Computed values

r2SCAN meta-GGA run on Zr-Os-Pd-Cd compound Zr2OsPd2Cd2 (I4/mmm), (001) face, slab: large finished: adsorption energy of CO calculated with the r²SCAN functional = -0.21 eV
r2SCAN meta-GGA run on La-Ni-Sn compound LaNiSn (Pnma) finished: Ni–Sn nearest-neighbor distance = 2.61 Å, La–Ni nearest-neighbor distance = 2.97 Å
r2SCAN + spin-orbit coupling run on silicon monoselenide (Cmc2_1), electron transport (remark: The undoped crystal's own electrons and holes change the coefficient by 10 μV/K or more up to 10¹⁸ per cm³ at 600 K and up to 10¹⁹ at 900 K, and the second set's often at heavier doping and lower temperature too. Those values hang on the gap, and on giving electrons and holes the same relaxation time. r2SCAN usually makes a gap too narrow. HSE06 gives these bands a gap of 1.01 eV) finished: 900 K Seebeck coefficient when doped to 1e+18 carriers per cubic centimeter = -214 μV/K, 900 K Seebeck coefficient when doped to 1e+19 carriers per cubic centimeter = -371 μV/K, 900 K Seebeck coefficient when doped to 1e+20 carriers per cubic centimeter = -218 μV/K, 900 K Seebeck coefficient when doped to 1e+21 carriers per cubic centimeter = -82 μV/K
r2SCAN meta-GGA run on K2B2S7 (C2/c) finished: electron density-of-states effective mass = 3.2 m_0, effective conduction band density of states (300 K) = 1.4e+20 cm^-3, E_CB2 − E_CB1 = 0.10 eV, effective hole mass = 2.9 m_0, hole DOS effective mass = 2.9 m_0, hole effective density of states (Nv) at room temperature = 1.2e+20 cm^-3